{"formula": "LuPa3N4", "sg": "Cmmm", "xc": "DFT-r2SCAN", "magnetic moment [μB/formula unit]": 0.00}
{"formula": "Ni5Fe2W", "sg": "I4/mmm", "xc": "rev-vdW-DF2", "remark": "another spin order may be lower", "magnetic moment [μB/formula unit]": 5.41}
{"formula": "ThTl2Br6", "sg": "C2/c", "xc": "r²SCAN+rVV10", "magnetic moment [μB/formula unit]": 0.00}
{"formula": "CrInBaO4", "sg": "P-6", "xc": "DFT-r2SCAN", "remark": "another spin order may be lower", "magnetic moment [μB/formula unit]": 1.00}